1. tetragonal Al₂AsCo₂GaMn₂Sr (P4mm, tetragonal): DFT-r2SCAN net moment per formula unit 0.00 μB
2. tetragonal CeCu₂Si₂ (I4/mmm, tetragonal): revTPSS net moment per formula unit 0.00 μB
3. tetragonal Co₄Ni₁₅Zn (P4/mmm, tetragonal): DFT-r2SCAN net moment per formula unit 18.04 μB
4. cubic NaPSr (F4̄3m, cubic): DFT-r2SCAN net moment per formula unit 0.00 μB
5. tetragonal Cr₂Ti (P4/nmm, tetragonal): DFT-r2SCAN net moment per formula unit 0.00 μB
6. monoclinic Co₂Ni₃O₆ (C2/m, monoclinic): r2SCAN+U net moment per formula unit 0.00 μB
7. rhombohedral CrMoO₃ (R3̄, rhombohedral): r2SCAN+U net moment per formula unit 0.00 μB
8. Cs2MgVF6 (Fm-3m): r2SCAN+U net moment per formula unit 3.0 μB
9. antiperovskite Fe₄N: DFT-PBEsol (remark: in its own antiferromagnetic order) net moment per formula unit 0.00 μB
10. hexagonal NiO (P6₃/mmc, hexagonal): r2SCAN+U net moment per formula unit 0.00 μB
11. Np2Se5 (P42/nmc): TASK (remark: doubtful: the k-mesh, or the interpolation on it, may be too coarse) net moment per formula unit 6.91 μB
12. Rh2Pt3Zn3 (P2/m): DFT-r2SCAN net moment per formula unit 0.00 μB
13. monoclinic As₂BaO₈Zn₂ (P2₁/c, monoclinic): DFT-r2SCAN net moment per formula unit 0.00 μB
14. 1T-S₂Zr: r2SCAN+rVV10 net moment per formula unit 0.00 μB
15. Mn2CoPd (P4/mmm): DFT-PBEsol net moment per formula unit 8.97 μB
16. monoclinic AsCa₂NaNi₂O₁₂V₂ (P2₁/c, monoclinic): r2SCAN+U (remark: the magnetic order is undecided) net moment per formula unit 0.00 μB